DFT results

Q: What does strained cells' stresses (r²SCAN) give for tetragonal Hg2GeSiP4 (No. 82)?
A: The input longitudinal modulus for the AMSET calculation is 137 GPa.

Task: estimate the strained cells' stresses (r²SCAN) result for tetragonal Ag2MgGeS4 (No. 82).
Answer: input longitudinal modulus for the AMSET calculation 82 GPa

Task: estimate the strained cells' stresses (r²SCAN) result for orthorhombic ScGaO3 (No. 62).
Answer: input longitudinal modulus for the AMSET calculation 334 GPa

Task: estimate the strained cells' stresses (r²SCAN+rVV10) result for TeSe2 (C2).
Answer: input longitudinal modulus for the AMSET calculation 40 GPa